DFT results

r2SCAN run on Au4Ba2SnZn3 (P-4m2), 119Sn nuclear gamma resonance (NGR) spectrum finished: isomer shift (IS) at the Sn site relative to CaSnO3 or SnO2 = 1.98 mm/s, quadrupole splitting (QS) at the Sn site = 0.51 mm/s, zz component of the Sn electric-field-gradient tensor in its principal axis system = -6.18 ×10²¹ V/m², asymmetry parameter η of the Sn EFG tensor = 0.00
r2SCAN run on CuIrSnTi (F-43m), 119Sn nuclear gamma resonance (NGR) spectrum finished: isomer shift (IS) at the Sn site relative to CaSnO3 or SnO2 = 1.12 mm/s, quadrupole splitting (QS) at the Sn site = 0.00 mm/s